Simulation summary

orthorhombic Al₃Zr₂ [No. 43], (331)-oriented surface / DFT (r2SCAN) / surface energy γ: 1.91 J/m^2
orthorhombic ZrCa₂O₄ [No. 55], Zr_Ca, in the growth that favours it most / r2SCAN with HSE06 band edges (remark: further charges may be stable) / formation energy at the VBM for charge state +2: -7.86 eV / formation energy at the VBM for charge state +1: -3.39 eV / formation energy at the VBM for charge state 0: 1.84 eV
CoSi₂/CdSe(0001) interface / r2SCAN with HSE06 band edges (remark: this method failed a lab check: a barrier's change between two contacts on one III–V crystal; this method failed a lab check: a barrier's change between two nitrides or other such compounds on Si or Ge) / Φ_Bn: 0.352 eV / Φ_Bp: 1.06 eV
orthorhombic Ti₅P₃ [No. 62] / DFT (PBEsol) / Drude plasma frequency: 1.8 eV / rms Fermi velocity √⟨v_F²⟩: 0.17 ×10⁶ m/s / electron–phonon coupling-weighted log-average phonon energy ħω_log: 21 meV / λ-weighted rms phonon frequency √⟨ω²⟩: 26 meV / EPC constant λ × second moment of the phonon energy ⟨ω²⟩: 370 meV² / phonon energy at which the cumulative electron-phonon coupling λ(ω) reaches half its total: 21 meV